## tetragonal Zn2SnSe4 in I-4, F at the Se position
r2SCAN+rVV10 with HSE06 band edges results
number of unpaired electrons in the +1 charge state: 0.00
number of unpaired electrons in the 0 charge state: 1
number of unpaired electrons in the -1 charge state: 0.00

## trigonal LiCaYBr6 in P-31c, Cr at the Li position
r2SCAN+rVV10 with HSE06 band edges results
number of unpaired electrons in the +2 charge state: 3
number of unpaired electrons in the +1 charge state: 4
number of unpaired electrons in the 0 charge state: 5

## Cu2Ga2Se3S in C2, Cu on Ga's site
r2SCAN with HSE06 band edges results
remark: further charges may be stable
number of unpaired electrons in the 0 charge state: 2
number of unpaired electrons in the -2 charge state: 0.00

## monoclinic Li3BO3 in P21/c, O self-interstitial
r2SCAN with HSE06 band edges results
remark: further charges may be stable
number of unpaired electrons in the +1 charge state: 1
number of unpaired electrons in the 0 charge state: 0.00
number of unpaired electrons in the -2 charge state: 0.00

## tetragonal LiBeP in P4/nmm, Be self-interstitial
r2SCAN with HSE06 band edges results
remark: further charges may be stable
number of unpaired electrons in the +2 charge state: 0.00
number of unpaired electrons in the -1 charge state: 1

## cubic Zn4P6N12S in I-43m, N on the Zn site
r2SCAN with HSE06 band edges results
number of unpaired electrons in the +2 charge state: 1
number of unpaired electrons in the +1 charge state: 0.00
number of unpaired electrons in the 0 charge state: 1
number of unpaired electrons in the -2 charge state: 1
number of unpaired electrons in the -3 charge state: 0.00

## monoclinic TiSnO4 in Cm, Al at the Ti position, 2a site at (0, 0, 0)
r2SCAN with HSE06 band edges results
number of unpaired electrons in the +1 charge state: 0.00
number of unpaired electrons in the 0 charge state: 1
number of unpaired electrons in the -1 charge state: 0.00

## trigonal ordered MoSe1.5S0.5 in P3m1, Se on the Mo site, on the 1b lattice site, (x, y, z) = (1/3, 2/3, 0.49)
r2SCAN+rVV10 with HSE06 band edges results
number of unpaired electrons in the 0 charge state: 0.00
number of unpaired electrons in the -1 charge state: 1